With PBE, we obtain for α-anhydrous cadmium sulfate in Pmn2$_1$, orthorhombic a volume of the unit cell of 156.8 Å³ and a number of atoms in the cell of 12.
Calculations on cadmium monosulfide in I4/m, tetragonal with r²SCAN yield a volume of the unit cell of 484.3 Å³ and a number of atoms in the cell of 16.
With PBE, we obtain for Ge2CO6 in C2 a unit cell volume (18 atoms) of 209.9 Å³ and a volume per atom of 11.66 Å³.
Calculations on carbon bisulfide in Cmce, orthorhombic with r2SCAN+D3(BJ) yield a unit cell volume of 308.9 Å³ and a number of atoms in the cell of 12.
Calculations on Chevrel-phase YbMo$_6$S$_8$ with r²SCAN yield a unit-cell volume (hexagonal axes, 45 atoms) of 825.8 Å³.
With PBEsol, we obtain for NaAgAl$_2$S$_4$ in I$\bar{4}$, tetragonal (remark: doubtful: two programs disagree under PBEsol) a cell volume of 345.3 Å³ and a number of formula units Z of 2.
Calculations on Li$_2$CaO$_2$ in P$\bar{3}$m1, trigonal with r2SCAN+rVV10 yield a cell volume of 51.65 Å³ and a number of formula units Z of 1.
With PBEsol, we obtain for TiTaSi$_2$ in P2/m, monoclinic a conventional cell volume of 60.30 Å³ and a number of atoms in the cell of 4.
Calculations on Ta$_4$Pt$_4$SiGe$_3$ in Cm, monoclinic with SOGGA yield a conventional cell volume of 373.6 Å³ and a number of formula units Z of 2.
Calculations on TaWCo$_3$Cu in R3m, rhombohedral with LDA yield a unit cell volume (hexagonal axes) of 213.7 Å³, a number of formula units Z of 3 and a volume per atom of 11.87 Å³.
With r²SCAN, we obtain for In$_6$TeO$_{12}$ in R$\bar{3}$, rhombohedral a unit cell volume (hexagonal axes) of 701.7 Å³ and a number of atoms in the cell of 57.
Calculations on Pb3C2Ge in P3m1 with LDA yield a volume of the conventional unit cell of 267.7 Å³, a number of atoms in the cell of 12 and a volume per atom of 22.31 Å³.
Calculations on layered perovskite calcium pyroniobate in P2$_1$, monoclinic with r²SCAN yield a conventional cell volume of 559.7 Å³ and a number of formula units Z of 4.
With PBEsol, we obtain for ZnAuSb in P63mc a cell volume of 127.9 Å³ and a number of formula units Z of 2.
Calculations on SnS in I4/m with PBEsol yield a conventional cell volume of 458.0 Å³ and a number of formula units Z of 8.
Calculations on Ru3Rh in Pmm2 with PBEsol yield a volume of the unit cell (4 atoms) of 53.51 Å³.